jeremejevite Al6(BO3)5F3
functional: r²SCAN
convex hull distance ΔE_hull: 0.0 meV/atom
atomization energy per atom: 6.49 eV atom⁻¹
mass per unit volume: 3.29 g cm⁻³
experiment: density = 3.3 g/cm³ (jeremejevite)

rutile HfO2, carbon substituting for oxygen
functional: HSE06
remark: further charges may be stable
charge-state transition level (-/4+) referenced to the VBM: 2.73 eV
charge-state transition level (-/4+) under the CBM: 2.91 eV
charge-state transition level (2-/-) referenced to the VBM: 3.32 eV
charge-state transition level (2-/-) under the CBM: 2.32 eV

KSrCO3F (space group P-6m2, No. 187)
functional: GGA-PBEsol
lowest optical phonon frequency at Γ (imaginary shown as negative): 60.14 cm^-1

Sr2CuIn3 (space group Cm, No. 8)
functional: r²SCAN
formation energy: -0.5 eV atom⁻¹

AlxGa1−xN (x = 0.9375)/AlxGa1−xN (x = 0.5625) heterojunction, (0001) orientation, at the in-plane lattice constant of GaN
functional: HSE06 with spin–orbit coupling
remark: this method failed a lab check: barrier for holes
VBM of the first layer relative to the second layer: -0.138 eV

CaPdO3 (space group P6322)
functional: GGA-PBEsol
remark: doubtful
harmonic average of the effective mass of holes over crystal directions: 2.915 m_e

Ga0.6Si0.4O1.24N0.31 on top of 4H-SiC
functional: r²SCAN
remark: a learned potential made the glass
insulator density: 3.618 g cm⁻³
insulator ε_∞: 2.987

W3N (space group P6_322, No. 182), pressurized to 6 GPa
functional: r²SCAN
average volume per atom: 13 Å^3/atom

BaPdAgSb2 (space group I-4m2, No. 119)
functional: r²SCAN+rVV10
Sb-site V_zz: 24.0 ×10²¹ V/m²
electric field gradient asymmetry η at the antimony nucleus: 0.02
magnitude of the Sb quadrupole coupling constant: 316 MHz
highest ν_NQR(Sb): 94.7 MHz

Ca5Au4Zn (space group P4/mmm)
functional: r²SCAN
N(E_F): 0.71 per eV per atom

CsSi (space group I4_1/acd, No. 142)
functional: r²SCAN
Si-site V_zz: -1.15 ×10²¹ V/m²
electric field gradient asymmetry η at the silicon nucleus: 0.72

LaCoPO (space group P4/nmm, No. 129)
functional: r²SCAN with spin–orbit coupling
m_L(Co) with spins along the a direction: 0.012 Bohr magnetons

CoIn2 (space group P-1, No. 2)
functional: r²SCAN
N(E_F): 0.48 per eV per atom

MgAg2ZnIn (space group P3m1, No. 156)
functional: r²SCAN
bare Drude plasma energy: 6.76 eV
minimum principal-axis bare plasma energy ħω_p,min: 6.70 eV
lowest plasmon frequency: 9.39 eV
α_s (opaque sample): 34 %
T_lum (film thickness 10 nm): 14 %
hyperbolic spectral bandwidth Δ(ħω): 0.00 eV

CaGeO3 (space group I41/a), interstitial O, in the growth that favours it most
functional: r²SCAN with HSE06 band edges
formation energy E_f of the defect with charge +2 for a Fermi level at the top of the valence band: 1.56 eV
formation energy E_f of the defect with charge +1 for a Fermi level at the top of the valence band: 1.63 eV
formation energy E_f of the defect with charge 0 for a Fermi level at the top of the valence band: 2.92 eV
formation energy E_f of the defect with charge -1 for a Fermi level at the top of the valence band: 6.20 eV
formation energy E_f of the defect with charge -2 for a Fermi level at the top of the valence band: 9.07 eV

NbMnGa (space group Imma, No. 74)
functional: r²SCAN
remark: metallic, and in good metals electrons carry most of the heat
K/G: 1.39
longitudinal speed of sound: 5.93 km s⁻¹
transverse sound velocity: 3.59 km s⁻¹
average sound velocity: 3.97 km s⁻¹
characteristic Debye temperature Θ: 478 K
κ_ph,min: 1.2 W/(m·K)

Ca9CdO10 (space group C2/m), In on Cd's site, in the growth that favours it most
functional: r²SCAN with HSE06 band edges
formation energy E_f of the defect with charge +1 for a Fermi level at the top of the valence band: -2.56 eV
formation energy E_f of the defect with charge -1 for a Fermi level at the top of the valence band: 5.79 eV

GeRuTe (space group P2_1/c, No. 14)
functional: r²SCAN
average on-site force constant of Ge: 149 N/m
average on-site force constant of Ru: 238 N/m
average on-site force constant of Te: 197 N/m

VCr5Ga2 (space group P-4m2)
functional: r²SCAN
atomization energy per atom: 3.42 eV atom⁻¹
mass per unit volume: 7.74 g cm⁻³

CsCuMgS2 (space group Cmme, No. 67)
functional: HSE06
calculated E_g^dir: 3.42 eV
mass per unit volume: 3.56 g cm⁻³
E_hull (compound itself excluded from the hull): 3 meV/atom

Pt5Cu2Si (space group Pbam, No. 55)
functional: r²SCAN
formation energy: -0.4 eV atom⁻¹

MgNiZn11 (space group C2/m, No. 12)
functional: r²SCAN
shortest Ni–Zn distance: 2.48 Å
nearest-neighbour Zn–Zn distance: 2.51 Å
shortest Mg–Zn distance: 3.01 Å

Ir2ZrSi (space group Cmcm, No. 63)
functional: r²SCAN
G: 102 GPa
modulus of elasticity in tension: 269 GPa
Poisson's ratio ν: 0.32
mass per unit volume: 13.5 g cm⁻³
bulk modulus (K): 246 GPa
A_U: 0.68

Fm-3m KF(100) on Pm-3m LaAlO3(100)
functional: r²SCAN+rVV10 with HSE06 band edges
VBM of the film relative to the substrate: -3.78 eV
CBM of the film relative to the substrate: -0.253 eV